- smithsonite (zinc(II) carbonate) (space group R3̄c), Zn-site vacancy (V(Zn)), in the growth that favours it most: r²SCAN with HSE06 band edges (remark: further charges may be stable) formation energy at the VBM for charge state -1 4.85 eV, formation energy at the VBM for charge state -2 6.46 eV
- WTiN₂ (space group P6₃/mmc): r²SCAN density 11.01 g/cm^3, atomisation energy per atom 6.53 eV per atom, N(E_F) 0.51 per eV per atom
- AmLi₅O₅ (space group C2/m): r²SCAN convex hull distance ΔE_hull 11 meV/atom, atomisation energy per atom 4.47 eV per atom, density 5.01 g/cm^3, energy of formation including the spin-orbit interaction -2.311 eV per atom
- BiLuO₄ (space group I4₁/a): r²SCAN shifted to the HSE06 gap calculated E_onset − E_g 0.09 eV, direct optical absorption onset E_onset at 10 μm⁻¹ 2.86 eV, 589 nm absorption coefficient due to k-conserving transitions 0.00 per μm, theoretical maximum power conversion efficiency of a 0.5 μm thick solar cell from direct absorption 15.0 %
- anti-Ruddlesden–Popper Bi₂Ca₄O, Sn on the Bi site (Sn(Bi)), in the growth that favours it most: r²SCAN+rVV10 with HSE06 band edges formation energy at the VBM for charge state 0 0.92 eV, formation energy at the VBM for charge state -1 0.93 eV
- La2NbAg (space group P-1): r²SCAN formation enthalpy -0.08 eV per atom
- Ga₁₀Os₃Tm₂ (space group P4/mbm): r²SCAN D(E_F) with spin-orbit interaction 0.18 per eV per atom
- Th (110) contact on 4H SiC (112̄0), fit 3: r²SCAN+rVV10 with HSE06 band edges (remark: this method failed a lab check: a barrier's change between two metals on one substrate) barrier height Φ_Bn 1.54 eV, barrier height Φ_Bp 1.60 eV